Compound & Symmetry & Theory & Result \\
\hline
Cd3SnTe4 & Pm-3m & r²SCAN & unit cell volume 231.6 Å³; number of formula units Z 1 \\
olivine-type CaCoSiO4 & - & r²SCAN & unit cell volume 341.6 Å³; number of atoms in the cell 28 \\
As1 C2 Lu4 Sb1 & P-6m2 & r²SCAN & unit cell volume 155.1 Å³; number of atoms in the cell 8 \\
HfNb2Te6 (hafnium niobium telluride) & P-31m & r²SCAN+D3(BJ) & unit cell volume 250.6 Å³; number of formula units Z 1 \\
Cs-Ca compound CsCa2 & P63/mmc & r²SCAN & unit cell volume 750.2 Å³; number of atoms in the cell 12 \\
PdPtSe4 (palladium platinum selenide) & P2/m & r²SCAN+rVV10 & unit cell volume 121.9 Å³; number of formula units Z 1 \\
Ba12Ru3WO28 (barium ruthenium tungsten oxide) & P-1 & r²SCAN & unit cell volume 715.4 Å³; number of atoms in the cell 44 \\
Sr-Pt-In compound SrPt2In2 & C2/m & MACE-MPA-0 (machine-learned potential) & unit cell volume 248.0 Å³; number of formula units Z 2 \\
Na20Sr6P3 (sodium strontium phosphide) & P-3 & r²SCAN & unit cell volume (29 atoms) 1149 Å³ \\
Hf3ZrO8 & P1 & PBEsol & unit cell volume (12 atoms) 136.5 Å³; volume per atom 11.37 Å³ \\
Sr-Eu-Bi compound SrEu2Bi2 & P-3m1 & PBEsol & unit cell volume 183.1 Å³; number of formula units Z 1 \\
Li2OsF5 (lithium osmium fluoride) & I422 & r²SCAN & unit cell volume (Z = 4) 461.1 Å³ \\
MgCd2Te3 (magnesium cadmium telluride) & Cc & HSE06 & unit cell volume 834.3 Å³; number of formula units Z 4 \\
Ni3Bi2S2 & C2/m & r²SCAN & unit cell volume 515.2 Å³; number of atoms in the cell 28 \\
NaRhSe2 (sodium rhodium selenide) & R-3m & r²SCAN & unit cell volume (hexagonal axes) 243.5 Å³; number of atoms in the cell 12 \\
MnV5O12 (manganese vanadium oxide) & P1 & r²SCAN+U & unit cell volume 176.0 Å³; number of formula units Z 1; volume per atom 9.780 Å³ \\
Ti2N (dititanium nitride) & P63/mmc & PBEsol & unit cell volume (Z = 2) 73.22 Å³; volume per atom 12.20 Å³ \\
NiMnS2 & R-3m & r²SCAN+rVV10 & unit cell volume (hexagonal axes) 183.5 Å³; number of atoms in the cell 12 \\
TaCl4 (tantalum tetrachloride) & C2/m & r²SCAN+rVV10 & unit cell volume (20 atoms) 481.0 Å³ \\
B4As3N & P-43m & LDA & unit cell volume 89.07 Å³; number of atoms in the cell 8 \\
K2Na2BaSb2 (potassium sodium barium antimonide) & R3m & r²SCAN+rVV10 & unit cell volume (hexagonal axes, Z = 3) 742.4 Å³ \\
Pb2ZrHfO6 (lead zirconium hafnium oxide) & P4mm & PBEsol & unit cell volume 142.1 Å³; number of formula units Z 1 \\
LaAu4Sn & P6/mmm & r²SCAN+SOC & unit cell volume (Z = 1) 133.2 Å³; volume per atom 22.20 Å³ \\
S1 Te4 Zn5 & Imm2 & r²SCAN+rVV10 & unit cell volume 523.2 Å³; number of formula units Z 2 \\